Calculated properties

r2SCAN+rVV10 run on InCmCl6 (C2) finished: net magnetic moment = 7 μB per formula unit, magnetisation μ_0M = 0.35 T
r2SCAN meta-GGA run on Sr3Au2Si4 (C2/m) finished: 44 component of the elastic stiffness tensor in Voigt notation = 43.6 GPa, 55 component of the elastic stiffness tensor in Voigt notation = 50.4 GPa, 66 component of the elastic stiffness tensor in Voigt notation = 41.5 GPa, 15 component of the elastic stiffness tensor in Voigt notation = -11.0 GPa, 25 component of the elastic stiffness tensor in Voigt notation = -14.9 GPa, 35 component of the elastic stiffness tensor in Voigt notation = -19.4 GPa
r2SCAN meta-GGA run on Y2CoCu (P21/m) finished: PDOS(E_F) of yttrium 4d orbitals per eV per atom of Y = 0.75, PDOS(E_F) of cobalt 3d orbitals per eV per atom of Co = 0.63, PDOS(E_F) of copper 3d orbitals per eV per atom of Cu = 0.077
r2SCAN+U run on Cr(BF4)F (C2/c) finished: Cr-projected mean phonon frequency = 226 cm^-1, B-projected mean phonon frequency = 900 cm^-1, F-projected mean phonon frequency = 338 cm^-1
r2SCAN meta-GGA run on RbNiNpS4 (P21/m) finished: V/N = 24 A^3/atom
DFT (PBEsol) run on Zr3Os2AuSb3 (Imm2), (100) surface plane finished: E_surf = 1.7 J/m2
HISS run on SrAu2Ga (R-3m) finished: bulk modulus B = 59 GPa
LC-ωPBE run on orthorhombic potassium manganese trifluoride (Pnma), Cd_Mn, site fraction 1/8 (remark: not the ground state) finished: calculated largest energy gap near the Fermi level = 9.187 eV, calculated HOMO-LUMO gap = 9.187 eV, total spin magnetic moment of the cell = 35 Bohr magnetons, maximum local spin moment = 4.464 Bohr magnetons